DFT results

BaMn2P4O14 (No. 2) by r2SCAN+SOC -> Mn orbital magnetic moment (spin quantization axis along [0.57 0.29 1]) -0.027 μ_B
W-Co-Ni compound WCoNi (No. 44) by r2SCAN+SOC -> orbital moment per W atom (M ∥ c) 0.000 μ_B, orbital moment per Co atom (M ∥ c) 0.108 μ_B, orbital moment per Ni atom (M ∥ c) 0.027 μ_B